DFT results

ErPdAl (Pnma, no. 62) by r2SCAN meta-GGA => second-order elastic constant C11 149 GPa, second-order elastic constant C12 75.8 GPa, second-order elastic constant C13 86.7 GPa, second-order elastic constant C22 171 GPa, second-order elastic constant C23 90.6 GPa, second-order elastic constant C33 154 GPa
MgHf3Fe8 (R3m) by r2SCAN meta-GGA => second-order elastic constant C11 253 GPa, second-order elastic constant C12 80.5 GPa, second-order elastic constant C13 68.0 GPa, second-order elastic constant C33 255 GPa, second-order elastic constant C44 72.0 GPa, second-order elastic constant C14 -16.3 GPa
Mg2FePd9 (P4/mmm, no. 123) by r2SCAN meta-GGA => second-order elastic constant C11 186 GPa, second-order elastic constant C12 140 GPa, second-order elastic constant C13 136 GPa, second-order elastic constant C33 188 GPa, second-order elastic constant C44 74.6 GPa, second-order elastic constant C66 74.1 GPa
spinel AgIn5S8 by r2SCAN meta-GGA => second-order elastic constant C11 87.4 GPa, second-order elastic constant C12 65.2 GPa, second-order elastic constant C44 35.4 GPa
Mg8RhZn2 (C2/m, no. 12) by r2SCAN meta-GGA => second-order elastic constant C46 2.2 GPa
SrCo(SO4)2 (R-3) by r2SCAN+U => second-order elastic constant C11 135 GPa, second-order elastic constant C12 47.5 GPa, second-order elastic constant C13 43.7 GPa, second-order elastic constant C33 85.2 GPa, second-order elastic constant C44 44.4 GPa, second-order elastic constant C14 9.5 GPa
Ti3SiC (Pnma, no. 62) by r2SCAN meta-GGA => second-order elastic constant C44 144 GPa, second-order elastic constant C55 125 GPa, second-order elastic constant C66 160 GPa
C5H10N2O2 (P2_1/c, no. 14) by r2SCAN+rVV10 => second-order elastic constant C11 27.8 GPa, second-order elastic constant C12 6.7 GPa, second-order elastic constant C13 9.6 GPa, second-order elastic constant C22 45.8 GPa, second-order elastic constant C23 5.7 GPa, second-order elastic constant C33 23.6 GPa
Ta2Co3Ni2 (C2/m, no. 12) by r2SCAN meta-GGA => second-order elastic constant C44 138 GPa, second-order elastic constant C55 78.0 GPa, second-order elastic constant C66 139 GPa, second-order elastic constant C15 -13.1 GPa, second-order elastic constant C25 16.9 GPa, second-order elastic constant C35 49.4 GPa
Hf2Nb3P2 (C2/m, no. 12) by r2SCAN meta-GGA => second-order elastic constant C44 114 GPa, second-order elastic constant C55 93.9 GPa, second-order elastic constant C66 99.9 GPa, second-order elastic constant C15 -3.6 GPa, second-order elastic constant C25 5.9 GPa, second-order elastic constant C35 25.4 GPa
Sc6In2B (Fm-3m, no. 225) by r2SCAN meta-GGA => second-order elastic constant C11 125 GPa, second-order elastic constant C12 42.9 GPa, second-order elastic constant C44 60.3 GPa
TiP2S6 (Fdd2, no. 43) by r2SCAN+rVV10 and r2SCAN => second-order elastic constant C44 13.2 GPa, second-order elastic constant C55 0.9 GPa, second-order elastic constant C66 11.7 GPa
EuF3 (Pnma, no. 62) by r2SCAN meta-GGA => second-order elastic constant C44 49.4 GPa, second-order elastic constant C55 59.8 GPa, second-order elastic constant C66 51.8 GPa
Mn2TaTe6 (C2/m) by r2SCAN+rVV10 => second-order elastic constant C46 8.9 GPa
SrMnSi2O6 (C2/c, no. 15) by r2SCAN+U => second-order elastic constant C46 -6.9 GPa
AgSbSe2 (C2/c) by r2SCAN+rVV10 => second-order elastic constant C44 10.5 GPa, second-order elastic constant C55 15.1 GPa, second-order elastic constant C66 18.4 GPa, second-order elastic constant C15 -3.4 GPa, second-order elastic constant C25 -2.0 GPa, second-order elastic constant C35 5.0 GPa
A-type Pr2O3 (P-3m1) by r2SCAN meta-GGA => second-order elastic constant C11 224 GPa, second-order elastic constant C12 133 GPa, second-order elastic constant C13 90.2 GPa, second-order elastic constant C33 147 GPa, second-order elastic constant C44 70.3 GPa, second-order elastic constant C14 35.7 GPa
AgZn3(CO3)4 (C2, no. 5) by r2SCAN meta-GGA => second-order elastic constant C11 161 GPa, second-order elastic constant C12 95.3 GPa, second-order elastic constant C13 103 GPa, second-order elastic constant C22 215 GPa, second-order elastic constant C23 85.8 GPa, second-order elastic constant C33 169 GPa
Ca3Ni7Ga2 (R-3m) by r2SCAN meta-GGA => second-order elastic constant C11 165 GPa, second-order elastic constant C12 63.2 GPa, second-order elastic constant C13 70.7 GPa, second-order elastic constant C33 204 GPa, second-order elastic constant C44 50.3 GPa, second-order elastic constant C14 10.9 GPa
MgTaCoIr (F-43m) by r2SCAN meta-GGA => second-order elastic constant C11 290 GPa, second-order elastic constant C12 151 GPa, second-order elastic constant C44 125 GPa
Yb2Zn17 (R-3m, no. 166) by r2SCAN meta-GGA => second-order elastic constant C11 151 GPa, second-order elastic constant C12 57.4 GPa, second-order elastic constant C13 47.1 GPa, second-order elastic constant C33 172 GPa, second-order elastic constant C44 45.9 GPa, second-order elastic constant C14 -3.1 GPa
VWAsP (Pmn21) by r2SCAN meta-GGA => second-order elastic constant C44 152 GPa, second-order elastic constant C55 90.8 GPa, second-order elastic constant C66 165 GPa
Sr3Al2P4 (Pnnm, no. 58) by r2SCAN+rVV10 => second-order elastic constant C44 54.6 GPa, second-order elastic constant C55 39.4 GPa, second-order elastic constant C66 32.3 GPa
Hf2Ni2AlSb (I-42d, no. 122) by r2SCAN meta-GGA => second-order elastic constant C11 268 GPa, second-order elastic constant C12 77.8 GPa, second-order elastic constant C13 75.6 GPa, second-order elastic constant C33 262 GPa, second-order elastic constant C44 83.0 GPa, second-order elastic constant C66 83.1 GPa
Sn(SCN)2 (P-1) by r2SCAN+rVV10 => second-order elastic constant C11 15.8 GPa, second-order elastic constant C12 9.7 GPa, second-order elastic constant C13 12.4 GPa, second-order elastic constant C22 62.4 GPa, second-order elastic constant C23 8.6 GPa, second-order elastic constant C33 23.0 GPa
LaCuAl2 (Cmcm, no. 63) by r2SCAN meta-GGA => second-order elastic constant C44 61.3 GPa, second-order elastic constant C55 42.9 GPa, second-order elastic constant C66 54.0 GPa
US2O9 (P-1) by r2SCAN meta-GGA => second-order elastic constant C45 -5.4 GPa, second-order elastic constant C46 5.2 GPa, second-order elastic constant C56 -4.1 GPa
Cu2SiSe2S (Cmc2_1, no. 36) by r2SCAN meta-GGA => second-order elastic constant C44 27.0 GPa, second-order elastic constant C55 30.2 GPa, second-order elastic constant C66 33.1 GPa
KScIn2Cl6 (R-3, no. 148) by r2SCAN+rVV10 => second-order elastic constant C11 29.1 GPa, second-order elastic constant C12 14.9 GPa, second-order elastic constant C13 11.1 GPa, second-order elastic constant C33 19.1 GPa, second-order elastic constant C44 8.4 GPa, second-order elastic constant C14 -2.3 GPa
Tl4VF7 (C2/m) by r2SCAN+U => second-order elastic constant C46 -1.8 GPa
Th3P4 (I-43d, no. 220) by r2SCAN meta-GGA => second-order elastic constant C11 195 GPa, second-order elastic constant C12 68.6 GPa, second-order elastic constant C44 58.4 GPa
HoCr2Si2 (I4/mmm, no. 139) by r2SCAN meta-GGA => second-order elastic constant C11 159 GPa, second-order elastic constant C12 80.7 GPa, second-order elastic constant C13 57.6 GPa, second-order elastic constant C33 225 GPa, second-order elastic constant C44 89.4 GPa, second-order elastic constant C66 74.9 GPa